DFT results

Crystal; Symmetry; Case; Theory; Result
MnNi2Cu; P4/mmm; -; r2SCAN + spin-orbit coupling; spin magnetisation 1.22 T
Cs2HgFBr3; Immm; -; PBEsol; calculated smallest direct gap 2.241 eV
CaPdTeO6; P-31c; -; r²SCAN; "energy above hull 0.0 meV/atom; cohesive energy 4.35 eV/atom; density 5.28 g/cm³; formation energy with spin-orbit coupling -1.513 eV/atom"
MgMn2V2O8; Amm2; at 300 K; r2SCAN+U; "lattice thermal conductivity within one 100 nm grain (a) 2.3 W/(m K); lattice thermal conductivity within one 100 nm grain (b) 3.0 W/(m K); lattice thermal conductivity within one 100 nm grain (c) 2.3 W/(m K)"
GaAl2As3; Cc; Ga vacancy (V_Ga); r2SCAN with HSE06 band edges; "transition level above valence band (-1/-2) 0.77 eV; transition level below conduction band (-1/-2) 1.31 eV; transition level above valence band (-2/-3) 1.28 eV; transition level below conduction band (-2/-3) 0.79 eV"
SrCa2Ni; Cmcm; -; r2SCAN+rVV10; "exfoliation energy 56.8 meV/Å²; exfoliation energy 279 meV/atom; layer states at Fermi level 0.76 per eV per atom; layer work function 2.77 eV; layer thickness between outermost nuclei 4.61 Å"
BaCu2P2S6; P-1; holes; HSE06 + spin-orbit coupling; "Seebeck coefficient at 600 K (doping 1e+18 per cm³) 713 μV/K; Seebeck coefficient at 600 K (doping 1e+19 per cm³) 515 μV/K; Seebeck coefficient at 600 K (doping 1e+20 per cm³) 321 μV/K; Seebeck coefficient at 600 K (doping 1e+21 per cm³) 145 μV/K"
Ca2CuO2Br; R-3m; -; HSE06; calculated band gap 4.30 eV
ZnScGaO4; Imma; calculated at 600 K; r²SCAN; "median free path (heat carriers) 43 nm; median speed (heat carriers) 3.7 km/s; median lifetime (heat carriers) 9.4 ps"
Na2CePrSe4; P2/m; -; r2SCAN+rVV10; "nearest neighbours (Ce–Se) 2.98 Å; nearest neighbours (Pr–Se) 2.98 Å; nearest neighbours (Na–Se) 3.05 Å"
Sr3PSb; Pmmn; -; HSE06; hole mass (harmonic mean over directions) 0.802 m_e
La3Cu4Al2; C2/m; -; r²SCAN; "plasma frequency 3.19 eV; rms Fermi velocity 3.31 ×10⁵ m/s; resistivity times mean free path 17.2 ×10⁻¹⁶ Ω m²; lowest plasma frequency 2.77 eV; highest plasma frequency 3.49 eV; resistivity times mean free path along best axis 15.4 ×10⁻¹⁶ Ω m²"